Computed values

With r²SCAN, we obtain for monoclinic Os2LiNaO6 in #7 a net moment of 0.00 μB/formula unit.

Calculations on orthorhombic MnLi2SeO6 in #34 with PBE+U (remark: another spin order may be lower) yield a net magnetic moment of 3.0 μB/formula unit.

With r²SCAN, we obtain for Sc3Ir2In3 in P-62m a net magnetic moment of 0.00 μB per formula unit.

Calculations on rhombohedral NaHS in #160 with r²SCAN yield a total spin moment of 0.00 μB per formula unit.

Calculations on LaGdO2Te in P3m1 with HSE06 (remark: another spin order may be lower) yield a total spin moment of 7.0 μB/formula unit.

With GGA-PBE, we obtain for orthorhombic SbFeCTe in #31 a total magnetic moment of 0.00 μB per formula unit.

Calculations on monoclinic Ni3Ir2Co4 in #12 with GGA-PBEsol (remark: another spin order may be lower) yield a net magnetic moment of 7.22 μB per formula unit.

Calculations on Bi2GeSe5 in Pnma with r²SCAN yield a total spin moment of 0.00 μB per formula unit.

Calculations on monoclinic CoMnO4 in #12 with optB86b-vdW (remark: doubtful; another spin order may be lower) yield a magnetic moment of 2.00 μB per formula unit.

With HSE06, we obtain for triclinic CoPdAg2F6 in #2 (remark: other calculations of this phase find no net moment) a total spin moment of 3.0 μB per formula unit.

With r²SCAN, we obtain for orthorhombic TiSc2Ge in #63 (remark: another spin order may be lower) a net moment of 3.60 μB/formula unit.

With r²SCAN, we obtain for rhombohedral NbTiO3 in #148 (remark: the magnetic order is undecided) a magnetic moment per formula unit of 0.00 μB.